DFT results

Calculations on the 193Ir Mössbauer spectrum of SrGeIrO₅ (C2/c, monoclinic) with DFT (r2SCAN) yield an isomer shift against Ir metal (Ir) of -1.38 mm/s. Calculations on the 193Ir Mössbauer spectrum of RhIr2 (P-3m1) with DFT (r2SCAN) yield an isomer shift against Ir metal (Ir) of 0.25 mm/s.